Mo(110) on LiYF4(112) (scheelite structure) was studied in r²SCAN+rVV10, where its spacing equals 2.02 Å. A gallium-on-tellurium antisite in scandium gallium telluride Sc3GaTe6 in Cmc2_1 (site 4a at 0 0.46 0.8, in the growth that favours it most) was studied in r²SCAN+rVV10 with HSE06 band edges (remark: further charges may be stable), where its formation energy with Fermi level at valence band top (charge +3) equals 1.35 eV, its formation energy with Fermi level at valence band top (charge +2) equals 1.57 eV, its formation energy with Fermi level at valence band top (charge +1) equals 1.65 eV, its formation energy with Fermi level at valence band top (charge 0) equals 2.43 eV and its formation energy with Fermi level at valence band top (charge -1) equals 3.27 eV. the copper ruthenium oxide CuRu2O6 in P4_2/mnm was studied in r2SCAN meta-GGA, where its highest mode slope equals 4.6 cm-1/GPa, its highest mode Gruneisen parameter equals 1.21 and its bulk modulus equals 195 GPa. tavorite-type lithium nickel fluorosulfate was studied in r²SCAN+U, where its elastic constant (C44) equals 48.4 GPa, its elastic constant (C55) equals 31.4 GPa, its elastic constant (C66) equals 25.8 GPa, its elastic constant (C14) equals 11.3 GPa, its elastic constant (C15) equals -3.3 GPa and its elastic constant (C16) equals -14.3 GPa. Within rev-vdW-DF2, the (11-20) surface of TlCdSbBr6 in P312 (3.6 Å film) is found to have a surface ionization energy of 6.51 eV. Within r²SCAN+rVV10 with HSE06 band edges, P42/mnm RuO2(100) on Ia-3 Dy2O3(110) (remark: this method failed a lab check: a barrier's change between two metals on one substrate; 4f levels left out) is found to have an electron barrier of 2.84 eV and a hole barrier of 2.65 eV. NaSrBi in P-62m was studied in r²SCAN+rVV10, where its mean Bader basin volume (Na) equals 10.7 Å³, its mean Bader basin volume (Sr) equals 23.6 Å³ and its mean Bader basin volume (Bi) equals 64.7 Å³. Li3Ti4PdPt3In3Sn in Cm was studied in HSE06 hybrid DFT, where its computed band gap equals 1.13 eV.